BaZnBe2(BO3)2F2 [No. 147], at 300 K / r²SCAN / median speed of heat-carrying phonons along the lowest-κ direction: 1.8 km/s / median τph (heat carriers, lowest-κ direction): 7.7 ps
SrMg11Au [No. 12] / r²SCAN / ε2 at 3 eV excluding the intraband (Drude) term: 4.9 / ε2 at 5 eV excluding the intraband (Drude) term: 1.3
LaTcSi [No. 129] / r²SCAN / volume per atom: 22.0 Å³/atom
BaIrZnAl2 [No. 123] / r²SCAN / net spin moment μS from a spin-orbit calculation: 0.49 μB per formula unit
FePt4 [No. 87] / TM (remark: doubtful: it includes the strain energy of another functional's geometry) / heat of formation: -0.12 eV atom⁻¹
CsNaAu [I4/mmm] / r²SCAN / heat of formation: -0.25 eV atom⁻¹
Co3(P2O7)2 [No. 2] / r²SCAN+U / 11 component of the elastic stiffness tensor in Voigt notation: 133 GPa / 12 component of the elastic stiffness tensor in Voigt notation: 42.3 GPa / 13 component of the elastic stiffness tensor in Voigt notation: 31.6 GPa / 22 component of the elastic stiffness tensor in Voigt notation: 78.5 GPa / 23 component of the elastic stiffness tensor in Voigt notation: 29.0 GPa / 33 component of the elastic stiffness tensor in Voigt notation: 105 GPa
ScPdAg [No. 107], on the lattice of ScAuAg / r²SCAN / D(E) averaged from about 0.2 eV below to about 0.2 eV above EF: 0.576 states/eV per atom / average Fermi velocity: 4.412 10⁵ m/s / Drude plasma energy ħω_p averaged over directions: 4.457 eV / ħω_p,ab: 4.283 eV / intraband plasma frequency ωp (E ∥ c): 4.785 eV / product of resistivity and electron mean free path, averaged over directions: 12.86 10⁻¹⁶ Ω m²